r²SCAN run on gadolinium aluminate perovskite finished: total magnetic moment per atom = 0.00 μB per atom
r²SCAN0 run on hexagonal PbTaSe2 in P-6m2 finished: total magnetic moment per atom = 0.05 μB per atom
r²SCAN run on monoclinic RbMoF4 in P21/c finished: total magnetic moment per atom = 0.00 μB per atom
r²SCAN run on LuRuO4 in P21/c finished: total magnetic moment per atom = 0.00 μB per atom
r²SCAN run on rhombohedral Mn2CrGeS6 in R3 finished: total magnetic moment per atom = 1.04 μB per atom
r²SCAN+U run on monoclinic IrVO5 in C2/c finished: total magnetic moment per atom = 0.00 μB per atom
r²SCAN+rVV10 run on hexagonal Cs3Nb2Br9 in P63/mmc finished: total magnetic moment per atom = 0.00 μB per atom
r²SCAN run on monoclinic Sr3BiO6 in P21/c finished: total magnetic moment per atom = 0.10 μB per atom